Calculated properties

Q: What does HSE06 give for Ir₂TiGa (Fm3̄m, #225)?
A: The DOS near E_F (about ±0.2 eV) is 0.756 states/eV per atom and the avg. Fermi velocity v_F is 3.616 10⁵ m/s.

Task: estimate the r2SCAN result for Mg₂Ir₅B₂As (P4/mbm, #127).
Answer: principal component of the electric field gradient at the magnesium site 0.86 ×10²¹ V/m², magnesium electric field gradient (EFG) asymmetry parameter 0.01, magnitude of the Mg quadrupole coupling constant 4.15 MHz, position of the highest-frequency peak in the magnesium NQR spectrum 1.24 MHz, principal component of the electric field gradient at the boron site 0.39 ×10²¹ V/m² and boron electric field gradient (EFG) asymmetry parameter 0.79